Simulation summary

| crystal | symmetry | theory | result |
|---|---|---|---|
| HfNbW2N4 | P3m1, #156 | DFT-PBEsol | cell volume V 83.49 Å³; number of atoms in the cell 8 |
| Te3I2 | C2/m, #12 | optB86b-vdW | unit cell volume (Z = 2) 372.7 Å³; volume per atom 37.27 Å³ |
| Ti8O | P-3m1 | DFT-PBE | conventional cell volume (9 atoms) 141.6 Å³ |
| ordered PbS0.2Te0.8 | C2/m, #12 | DFT (LDA) | conventional cell volume 606.5 Å³; number of atoms in the cell 20; volume per atom 30.33 Å³ |
| PbCeI6 | C2/c | r2SCAN+rVV10 | cell volume V 1423 Å³; number of atoms in the cell 32 |
| AgCu7O4 | P2/m, #10 | DFT-PBE | cell volume (Z = 1) 168.7 Å³ |
| Ni3Sn2Te2 | R-3m | DFT-PBEsol | unit cell volume (hexagonal axes) 391.0 Å³; number of atoms in the cell 21 |
| BaSnO2 | P4mm, #99 | DFT-PBE | conventional cell volume 77.57 Å³; number of atoms in the cell 4; volume per atom 19.39 Å³ |
| CuGaAl | I4mm, #107 | DFT-PBEsol | unit-cell volume (6 atoms) 86.39 Å³; volume per atom 14.40 Å³ |
| Li3NbO4 | I-42m, #121 | DFT-HSE06 | cell volume V 181.9 Å³; number of formula units Z 2; volume per atom 11.37 Å³ |
| Sr6Ge | C2/m, #12 | DFT-r2SCAN | unit cell volume 6531 Å³; number of formula units Z 20; volume per atom 46.65 Å³ |
| NaBiS2 | R-3m, #166 | DFT-r2SCAN | cell volume (hexagonal axes) 286.8 Å³; number of formula units Z 3 |
| La2Co3CuAs4 | P-4m2 | DFT-r2SCAN | unit-cell volume 171.9 Å³; number of atoms in the cell 10; volume per atom 17.19 Å³ |
| Li2AlGaSSe3 | P1 | DFT-r2SCAN | volume of the conventional unit cell 178.6 Å³; number of atoms in the cell 8 |
| TaNb5S6 | P-31m, #162 | PET-OMat-S (machine-learned potential) | cell volume 187.6 Å³; number of atoms in the cell 12 |
| Lu2S2Te | Immm | DFT-HSE06 | unit-cell volume 285.9 Å³; number of formula units Z 2; volume per atom 28.59 Å³ |
| alpha-cristobalite SiO2 | - | vdW-DF-C09 | cell volume V (12 atoms) 145.1 Å³ |
| chloromagnesite (MgCl2) | - | HSE06+D3 | unit cell volume (hexagonal axes, Z = 3) 205.8 Å³ |
| LaPtGa3 | I4mm, #107 | rev-vdW-DF2 | conventional cell volume (10 atoms) 203.8 Å³ |
| LiNi2P | P-3c1, #165 | DFT-PBE | cell volume (Z = 6) 264.7 Å³; volume per atom 11.03 Å³ |
| CuZn2AlSe4 | I-42m, #121 | DFT-r2SCAN | cell volume 354.2 Å³; number of formula units Z 2 |
| Zn4Sn2Te3Se3 | C2/m, #12 | DFT-PBEsol | volume of the unit cell 611.9 Å³; number of formula units Z 2 |
| MnMo2F12 | P-1, #2 | r2SCAN+U+rVV10 | volume of the conventional unit cell 201.0 Å³; number of formula units Z 1 |
| K3LaCe2Se6 | C2/m, #12 | r2SCAN+rVV10 | conventional cell volume (Z = 2) 752.6 Å³; volume per atom 31.36 Å³ |
| Yb3SiO | Pnma, #62 | r2SCAN+rVV10 | unit-cell volume 394.2 Å³; number of atoms in the cell 20 |
| CdSnSb2 | I-42d, #122 | DFT-PBEsol | cell volume V 548.4 Å³; number of formula units Z 4; volume per atom 34.28 Å³ |
| ordered AlTa0.5Nb0.5Se4 | Immm, #71 | SevenNet-l3i5 (machine-learned potential) | cell volume V 576.9 Å³; number of atoms in the cell 24; volume per atom 24.04 Å³ |
| La2MgNiO5 | P21/m, #11 | r2SCAN+U | volume of the unit cell (Z = 4) 488.2 Å³ |
| VRu | Imma, #74 | DFT-PBEsol | unit cell volume 104.5 Å³; number of formula units Z 4 |
| CoNS | Pca21, #29 | DFT-r2SCAN | volume of the unit cell 120.2 Å³; number of formula units Z 4 |
| BaZn2GeGa | I4mm, #107 | DFT-PBEsol | volume of the unit cell 209.5 Å³; number of atoms in the cell 10 |
| RbPN2 | Fd-3m | DFT-HSE06 | volume of the conventional unit cell (Z = 8) 417.7 Å³; volume per atom 13.05 Å³ |